Computed values

With r2SCAN+rVV10, we obtain for CsIn2NpI6 [R3] a magnetic moment of 0.40 μB per atom.
Calculations on CsPrZnTe3 [Cmcm] with HSE06+D3 (remark: 4f moments left out) yield a magnetic moment of 0.00 μB per atom.
With HISS, we obtain for Sc3Ru2Fe [P4/mmm] a magnetic moment of 0.38 μB per atom.
With DFT-r2SCAN, we obtain for Fe5Ni4 [I4/mmm] a magnetic moment of 1.89 μB per atom.
With r2SCAN+rVV10, we obtain for La3Fe2O7 [I4/mmm] a magnetic moment of 0.71 μB per atom.
With DFT (LDA), we obtain for AgNi2VS4 [P-42m] a magnetic moment of 0.21 μB per atom.
With SOGGA, we obtain for TiWSi2O8 [Imm2] a magnetic moment of 0.03 μB per atom.
With DFT-r2SCAN, we obtain for Mn3Pd12As [P4/mmm] a magnetic moment of 0.93 μB per atom.
Calculations on Y2Ru3Al [R-3m] with DFT-r2SCAN yield a magnetic moment of 0.34 μB per atom.
Calculations on Nd2NiGe3 [Imm2] with DFT-r2SCAN (remark: 4f moments left out) yield a magnetic moment of 0.00 μB per atom.
With DFT-r2SCAN, we obtain for WMo4Fe [P4/mmm] a magnetic moment of 0.00 μB per atom.
Calculations on MgTiPt2 [P4/mmm] with DFT-r2SCAN yield a magnetic moment of 0.00 μB per atom.
Calculations on Bi3CuGe6O18 [P1] with DFT-r2SCAN yield a magnetic moment of 0.07 μB per atom.
Calculations on Co2RhAl [P4/mmm] with r2SCAN-L yield a magnetic moment of 0.91 μB per atom.
With DFT-HSE06, we obtain for Mg2Mo3O8 [P63mc] a magnetic moment of 0.00 μB per atom.
Calculations on CrB [Cmcm] with DFT-PBEsol yield a magnetic moment of 0.00 μB per atom.
Calculations on CsRhTeO6 [P312] with DFT-r2SCAN yield a magnetic moment of 0.00 μB per atom.
Calculations on La2CoSi [R3m] with DFT-r2SCAN yield a magnetic moment of 0.00 μB per atom.
With TASK, we obtain for TiHf4 [R-3m] a magnetic moment of 0.87 μB per atom.
Calculations on Sr2NbMoO6 [C2/m] with r2SCAN+U yield a magnetic moment of 0.00 μB per atom.
Calculations on B2 LuPd with revPBE yield a magnetic moment of 0.00 μB per atom.
With DFT-r2SCAN, we obtain for Ti6Mn5Co [Immm] a magnetic moment of 0.32 μB per atom.
With DFT-r2SCAN, we obtain for Y3Co2Sn4 [C2/m] a magnetic moment of 0.00 μB per atom.
With DFT-r2SCAN, we obtain for Y2CoRh [P4/mmm] a magnetic moment of 0.00 μB per atom.
With r2SCAN+U, we obtain for Fr3VOF5 [I4mm] a magnetic moment of 0.10 μB per atom.
Calculations on Li3GdSb2 [P-3m1] with DFT-r2SCAN yield a magnetic moment of 0.00 μB per atom.
Calculations on MnB4 [P21/c] with PBE0 (remark: in its own antiferromagnetic order) yield a magnetic moment of 0.00 μB per atom.
Calculations on Si2O(BO3)2 [Cm] with DFT-HSE06 yield a magnetic moment of 0.00 μB per atom.
With DFT-r2SCAN, we obtain for Sc6Co2Ru [Immm] a magnetic moment of 0.01 μB per atom.
With B3LYP, we obtain for KVI3 [P63/mmc] (remark: not the ground state) a magnetic moment of 0.60 μB per atom.
With DFT-r2SCAN, we obtain for V3S4 [C2/m] a magnetic moment of 0.28 μB per atom.
Calculations on KSmS2 [R-3m] with LDA+U yield a magnetic moment of 1.25 μB per atom.